DFT results

DFT (r2SCAN) gives Y6CuZn5 (Immm) a nearest-neighbour Y–Cu distance of 3.04 angstrom and a nearest-neighbour Y–Zn distance of 3.06 angstrom.
hybrid DFT (HSE06) predicts that MnHfF6 (R-3) has a largest unsigned sphere-projected magnetic moment among manganese sites of 4.29 Bohr magnetons.
DFT (r2SCAN) predicts that the (100) surface of SrAl4O7 (C2/c) (ending in half a plane of SrO over AlO2) has a change in distance of the outermost Sr atoms from the slab midplane on relaxation of -0.69 angstrom and a change in distance of the outermost O atoms from the slab midplane on relaxation of -0.42 angstrom.
DFT (r2SCAN) predicts that Y2W2O9 (Pbcn) has an E_hull of 63 meV/atom, an E_coh per atom of 6.79 eV per atom, a volumetric mass density of 6.77 g/cm3 and a formation energy with SOC of -2.951 eV per atom.
DFT (r2SCAN) predicts that Cs3PuO4(OH)2·H2O (P21/c) has a bulk modulus B of 26 GPa.
r2SCAN shifted to the HSE06 gap predicts that Mg6CdZnO8 (P4/mmm) has a n∞ of 1.81, an ion-clamped dielectric constant of 3.27, a n at 589 nm of 1.84, a long-wavelength refractive-index anisotropy of 0.006, a refractive-index anisotropy at 589 nm of 0.007 and a Vd of 44.
DFT (r2SCAN) predicts that Mg5Rh4Cu (P4/mmm) has an electric field gradient Vzz at Cu of -3.52 ×10²¹ V/m², a (Vxx − Vyy)/Vzz at the Cu site of 0.00, an absolute value of eQV_zz/h at the copper nucleus of 18.7 MHz and a highest Cu NQR frequency of 9.36 MHz.
DFT (r2SCAN) gives YScRh2 (Fm-3m) a volume-normalised absorption cross-section of a small spherical particle in water over 400–700 nm of 23 μm²/μm³ and a volume-normalised absorption cross-section of a small spherical particle in water over 700–1350 nm of 6.4 μm²/μm³.
DFT (r2SCAN) gives thiospinel MnSc2S4 a ΔE to next VB (same spin) of 0.00 eV.
r2SCAN+U gives FeScO3 (Pnma) an electric field gradient Vzz at Fe of 3.66 ×10²¹ V/m², a (Vxx − Vyy)/Vzz at the Fe site of 0.70, an electric field gradient Vzz at Sc of -4.71 ×10²¹ V/m², a (Vxx − Vyy)/Vzz at the Sc site of 0.95, an absolute value of eQV_zz/h at the scandium nucleus of 25.1 MHz and a highest Sc NQR frequency of 4.85 MHz.
hybrid DFT (HSE06) gives YSc3O8 (Cm) (+0.8% biaxial strain in the (010) plane) a computed VBM–CBM gap of 5.30 eV.
DFT (r2SCAN) gives MnPaTeS2 (P21/m) an E_hull of 69 meV/atom, an E_coh per atom of 4.88 eV per atom, a volumetric mass density of 6.62 g/cm3 and a formation energy with SOC of -1.328 eV per atom.
r2SCAN+SOC gives ZrTi2Se4 (C2/m) a spin magnetization μ₀M of 0.14 T.
PET-MAD-S 1.6 (machine-learned potential) gives GaMgBi2 (P4/mmm) (remark: doubtful: the cell and its end members may not have kept one structure) a formation energy referenced to the Pm-3m phases of GaBi3 and GaMg3 of -67.24 meV/atom.
r2SCAN+rVV10 with HSE06 band edges predicts that interstitial Sn in 2H-SnS2 (P-3m1) (in the growth that favours it most) (remark: further charges may be stable) has a charge-state +4 formation energy (EF at the VB maximum) of -4.16 eV, a charge-state +3 formation energy (EF at the VB maximum) of -3.13 eV, a charge-state +2 formation energy (EF at the VB maximum) of -2.05 eV and a charge-state 0 formation energy (EF at the VB maximum) of 1.85 eV.
DFT (r2SCAN) gives BaCu4Ga2 (I4/mcm) an interband part of Im ε(ω) at a photon energy of 0.5 eV of 99, an interband part of Im ε(ω) at a photon energy of 0.75 eV of 43, an interband part of Im ε(ω) at a photon energy of 1 eV of 27, an interband part of Im ε(ω) at a photon energy of 1.25 eV of 20, an interband part of Im ε(ω) at a photon energy of 1.5 eV of 14 and an interband part of Im ε(ω) at a photon energy of 2 eV of 9.6.
DFT (r2SCAN) predicts that KSc2InS4 (P-6m2) has an average Bader volume of K of 20.4 Å3, an average Bader volume of Sc of 10.2 Å3, an average Bader volume of In of 26.2 Å3 and an average Bader volume of S of 28.8 Å3.
DFT (r2SCAN) predicts that SrCa2Al2Ge2 (Immm) has an absolute value of eQV_zz/h at the calcium nucleus of 0.637 MHz, a highest Ca NQR frequency of 0.136 MHz, an electric field gradient Vzz at Al of -0.98 ×10²¹ V/m², a (Vxx − Vyy)/Vzz at the Al site of 0.47, an absolute value of eQV_zz/h at the aluminum nucleus of 3.46 MHz and a highest Al NQR frequency of 0.999 MHz.
MACE-MPA-0 (machine-learned potential) predicts that MoAs2 (P-6m2) (remark: doubtful: it relaxed to a cell whose proportions differ from the given one's by over 8%; without LO-TO splitting) has a top zone-centre optical mode of 252 cm⁻¹.
DFT (r2SCAN) predicts that NiAu2Ga2 (P21/m) has an electric field gradient Vzz at Ni of 2.14 ×10²¹ V/m², a (Vxx − Vyy)/Vzz at the Ni site of 0.00, an absolute value of eQV_zz/h at the nickel nucleus of 8.39 MHz and a highest Ni NQR frequency of 4.19 MHz.
DFT (r2SCAN) predicts that Ta(PO4)2 (Pnma) has a me*[010] of 1.0 m₀.
DFT (r2SCAN) gives Mg2CdO3 (P-3m1) a conduction-band Fröhlich electron–phonon coupling constant of 1.48, a polaronic binding energy of a conduction electron of 111 meV, an electron polaron effective mass of 0.43 m₀ and a mean polar LO phonon energy of 73 meV.
the study of doping limits (r2SCAN, against HSE06's band edges) gives Sr3BiN (Pm-3m) an n-type dopability limit below the conduction-band minimum (CBM) of -0.866 eV and a Fermi-level limit for hole doping, measured upward from the top of the valence band of 0.17 eV.
r2SCAN+rVV10 shifted to the HSE06 gap gives RbThSe2F (P21/m) an energy at which direct absorption first reaches 1 per micrometre of 3.60 eV, a computed blueshift of the absorption onset from the bandgap of 0.20 eV, an energy at which direct absorption first reaches 10 per micrometre of 3.74 eV, a 589 nm absorption coefficient due to k-conserving transitions of 0.00 per μm and a limiting efficiency of a 0.5-micrometre-thick solar cell based on the direct absorption spectrum of 1.0 %.